compound & symmetry & system & experiment & functional & remark & result \\
\hline
ordered Mg$_{0.25}$Hg$_{0.75}$S & P$\bar{4}$3m, #215 & Mg-site Al & - & HSE06 & further charges may be stable & charge-state transition level (+1/0) referenced to the VBM 1.37 eV; charge-state transition level (+1/0) under the CBM 0.00 eV \\
Ca$_{2}$ZnO$_{3}$ & Cmc2$_{1}$, #36 & Ca-site Li & - & HSE06 & further charges may be stable & charge-state transition level (+1/0) referenced to the VBM 0.63 eV; charge-state transition level (+1/0) under the CBM 3.44 eV; charge-state transition level (0/-1) referenced to the VBM 0.67 eV; charge-state transition level (0/-1) under the CBM 3.40 eV \\
double perovskite La$_{2}$MgPtO$_{6}$ & - & vacancy on the Mg sublattice & - & r2SCAN with HSE06 band edges & further charges may be stable & charge-state transition level (-1/-2) referenced to the VBM 0.70 eV; charge-state transition level (-1/-2) under the CBM 3.20 eV \\
β-Ga2O3 & C2/m & Fe on Ga's site, site 4i at 0.34 0 0.19 & Ga2O3 (β, C2/m): defect level below the conduction band 0.8 eV (single crystal, for Fe, acceptor, Fe on Ga site, E2 electron trap, approximate), defect level below the conduction band 0.8 eV (for Fe, deep acceptor, mainly on octahedral Ga(II) site) & HSE06 & - & charge-state transition level (+2/+1) referenced to the VBM 0.16 eV; charge-state transition level (+2/+1) under the CBM 4.04 eV; charge-state transition level (+1/0) referenced to the VBM 0.49 eV; charge-state transition level (+1/0) under the CBM 3.72 eV; charge-state transition level (0/-1) referenced to the VBM 3.66 eV; charge-state transition level (0/-1) under the CBM 0.55 eV \\
BaSi$_{7}$N$_{10}$ & Pc, #7 & N self-interstitial & - & HSE06 & - & charge-state transition level (-1/-3) referenced to the VBM 3.62 eV; charge-state transition level (-1/-3) under the CBM 1.65 eV \\
CaBi2Ta2O9 & Cmc21 & Ti on Ta's site & - & r2SCAN with HSE06 band edges & further charges may be stable & charge-state transition level (+1/-1) referenced to the VBM 0.82 eV; charge-state transition level (+1/-1) under the CBM 3.43 eV; charge-state transition level (-1/-2) referenced to the VBM 4.03 eV; charge-state transition level (-1/-2) under the CBM 0.22 eV \\
amorphous Si$_{0.4}$N$_{0.4}$O$_{0.2}$ & - & Si-site Ru, site-averaged & - & HSE06 & this method failed its lab check in oxides; a learned potential made the glass & charge-state transition level (+1/0) referenced to the VBM 0.92 eV; charge-state transition level (+1/0) under the CBM 3.76 eV; charge-state transition level (0/-1) referenced to the VBM 2.10 eV; charge-state transition level (0/-1) under the CBM 2.59 eV; charge-state transition level (-1/-2) referenced to the VBM 3.60 eV; charge-state transition level (-1/-2) under the CBM 1.08 eV \\
tantalum oxide nitride (TaON) & C2/m, #12 & Ta-site Nd, Wyckoff 4i, at 0.1 0 0.21 in direct coordinates & - & HSE06 & further charges may be stable; 4f levels left out & charge-state transition level (+1/0) referenced to the VBM 1.01 eV; charge-state transition level (+1/0) under the CBM 2.36 eV; charge-state transition level (0/-2) referenced to the VBM 1.60 eV; charge-state transition level (0/-2) under the CBM 1.78 eV \\
Tl$_{3}$BSe$_{3}$ & P2$_{1}$/m, #11 & Se-site Br, 4f site at (0.25, 0.58, 0.17) & - & HSE06 & - & charge-state transition level (+1/0) referenced to the VBM 1.23 eV; charge-state transition level (+1/0) under the CBM 0.00 eV \\
BaMo$_{4}$O$_{8}$(PO$_{4}$)$_{2}$ & I$\bar{4}$2m, #121 & O-site C, Wyckoff 8i, at 0.13 0.13 0.59 in direct coordinates & - & r2SCAN with HSE06 band edges & further charges may be stable & charge-state transition level (0/-1) referenced to the VBM 2.26 eV; charge-state transition level (0/-1) under the CBM 0.96 eV; charge-state transition level (-1/-2) referenced to the VBM 3.07 eV; charge-state transition level (-1/-2) under the CBM 0.14 eV \\
ordered CdTe$_{0.75}$S$_{0.25}$ & Pmm2, #25 & Cd-site vanadium, site 1b, x/a = 0, y/b = 0.5, z/c = 0.06 & - & r2SCAN+rVV10 with HSE06 band edges & - & charge-state transition level (+1/0) referenced to the VBM 0.62 eV; charge-state transition level (+1/0) under the CBM 0.73 eV \\
ordered Mg$_{0.2}$Cd$_{0.8}$S & R3m, #160 & H interstitial & - & DD-RSH-CAM & - & charge-state transition level (+1/-1) referenced to the VBM 2.49 eV; charge-state transition level (+1/-1) under the CBM 0.57 eV \\
K$_{3}$NbSe$_{4}$ & Pnma, #62 & H interstitial & - & DD-RSH-CAM & - & charge-state transition level (+1/0) referenced to the VBM 2.14 eV; charge-state transition level (+1/0) under the CBM 1.44 eV; charge-state transition level (0/-1) referenced to the VBM 2.31 eV; charge-state transition level (0/-1) under the CBM 1.27 eV \\
orthorhombic distrontium silicide & - & Sr-site Ni, crystallographic site 4c, frac. coords. [0.15, 0.25, 0.58] & - & HSE06 & further charges may be stable & charge-state transition level (+2/-1) referenced to the VBM 0.27 eV; charge-state transition level (+2/-1) under the CBM 0.54 eV \\
InGa3N4 & P3m1 & O on N's site, site 1b at 1/3 2/3 0.92 & - & r2SCAN with HSE06 band edges & - & charge-state transition level (+1/0) referenced to the VBM 1.84 eV; charge-state transition level (+1/0) under the CBM 0.02 eV \\
LaAs$_{2}$P$_{3}$ & P2$_{1}$/m, #11 & P-site C, 4f site at (0.38, 0.59, 0.02) & - & r2SCAN with HSE06 band edges & - & charge-state transition level (0/-1) referenced to the VBM 0.02 eV; charge-state transition level (0/-1) under the CBM 0.07 eV \\
chalcopyrite cadmium silicon diarsenide & - & Cd-site Li & - & r2SCAN with HSE06 band edges & - & charge-state transition level (0/-1) referenced to the VBM 0.02 eV; charge-state transition level (0/-1) under the CBM 1.41 eV \\
ilmenite-type TiSnO$_{3}$ & - & O self-interstitial & - & HSE06 & further charges may be stable & charge-state transition level (0/-2) referenced to the VBM 1.10 eV; charge-state transition level (0/-2) under the CBM 0.79 eV \\
monoclinic hafnium dioxide & - & complex of a Cu interstitial and O-site C & - & PBE0 & C_O–Cu_i(+7) may not be converged; C_O–Cu_i(+5) may not be converged; a level of C_O–Cu_i may be missing & charge-state transition level (+7/+5) referenced to the VBM 2.28 eV \\
BiGaTe & Cm, #8 & Te-site Br, at (0.25, 0, 0.68), Wyckoff 2a & - & DD-RSH-CAM & further charges may be stable & charge-state transition level (+1/-1) referenced to the VBM 1.47 eV; charge-state transition level (+1/-1) under the CBM 0.13 eV \\
Cu$_{2}$MgSiSeS$_{3}$ & Cm, #8 & Cu-site Zn & - & HSE06 & further charges may be stable & charge-state transition level (+1/-1) referenced to the VBM 2.51 eV; charge-state transition level (+1/-1) under the CBM 0.17 eV \\
luzonite-type In$_{0.25}$Ga$_{0.75}$As & - & In-site Sn & - & r2SCAN+rVV10 with HSE06 band edges & further charges may be stable & charge-state transition level (+1/0) referenced to the VBM 0.99 eV; charge-state transition level (+1/0) under the CBM 0.01 eV \\
Y$_{2}$ScN$_{3}$ & P$\bar{3}$m1, #164 & Y self-interstitial & - & DD-RSH-CAM & further charges may be stable & charge-state transition level (+3/+2) referenced to the VBM 0.99 eV; charge-state transition level (+3/+2) under the CBM 0.00 eV; charge-state transition level (+2/+1) referenced to the VBM 0.99 eV; charge-state transition level (+2/+1) under the CBM 0.00 eV; charge-state transition level (+1/0) referenced to the VBM 0.99 eV; charge-state transition level (+1/0) under the CBM 0.00 eV \\
CuBS$_{2}$ & I$\bar{4}$2d, #122 & Cu-site Cr & - & HSE06 & - & charge-state transition level (+1/0) referenced to the VBM 1.15 eV; charge-state transition level (+1/0) under the CBM 1.62 eV \\
schafarzikite-type zinc antimonite & - & Zn self-interstitial & - & HSE06 & further charges may be stable & charge-state transition level (+2/0) referenced to the VBM 2.12 eV; charge-state transition level (+2/0) under the CBM 1.50 eV \\
zircon-type scandium orthoarsenate & I4$_{1}$/amd, #141 & Sc self-interstitial & - & r2SCAN with HSE06 band edges & - & charge-state transition level (+3/+1) referenced to the VBM 3.10 eV; charge-state transition level (+3/+1) under the CBM 2.90 eV; charge-state transition level (+1/-1) referenced to the VBM 4.29 eV; charge-state transition level (+1/-1) under the CBM 1.71 eV \\
NdBi$_{2}$O$_{4}$Br & P4/mmm, #123 & Bi antisite on the Nd site & - & HSE06 & further charges may be stable; 4f levels left out & charge-state transition level (+2/0) referenced to the VBM 0.46 eV; charge-state transition level (+2/0) under the CBM 1.68 eV \\
Bi$_{6}$WO$_{12}$ & R$\bar{3}$, #148 & O-site C, 18f (0.04, 0.17, 0.88) & - & HSE06 & further charges may be stable & charge-state transition level (+4/+3) referenced to the VBM 1.12 eV; charge-state transition level (+4/+3) under the CBM 2.20 eV; charge-state transition level (+3/+2) referenced to the VBM 1.26 eV; charge-state transition level (+3/+2) under the CBM 2.07 eV; charge-state transition level (+2/-2) referenced to the VBM 1.93 eV; charge-state transition level (+2/-2) under the CBM 1.40 eV \\
scandium carbodiimide (Sc$_{2}$(CN$_{2}$)$_{3}$) & R$\bar{3}$c, #167 & vacancy on the Sc sublattice & - & r2SCAN with HSE06 band edges & - & charge-state transition level (-2/-3) referenced to the VBM 1.99 eV; charge-state transition level (-2/-3) under the CBM 2.67 eV \\
arsenic(III) selenide (As$_{2}$Se$_{3}$) & Pnma, #62 & Se antisite on the As site, crystallographic site 4c, frac. coords. [0.37, 0.25, 0.96] & - & r2SCAN+rVV10 with HSE06 band edges & The perfect crystal gains by a distortion that a defect or a carrier set off in another calculation, so it is probably unstable at 0 K, and these numbers are for the undistorted form & charge-state transition level (+1/-1) referenced to the VBM 0.71 eV; charge-state transition level (+1/-1) under the CBM 0.57 eV \\
rocksalt rubidium hydride & Fm$\bar{3}$m, #225 & Rb-site Sr & - & r2SCAN+rVV10 with HSE06 band edges & - & charge-state transition level (+1/0) referenced to the VBM 3.77 eV; charge-state transition level (+1/0) under the CBM 0.13 eV \\
silicon(IV) selenide (SiSe$_{2}$) & P2$_{1}$/c, #14 & Se-site Br, 4e Wyckoff site, (x, y, z) = (0.28, 0.03, 0.62) & - & r2SCAN+rVV10 with HSE06 band edges & - & charge-state transition level (+1/-1) referenced to the VBM 1.86 eV; charge-state transition level (+1/-1) under the CBM 1.23 eV \\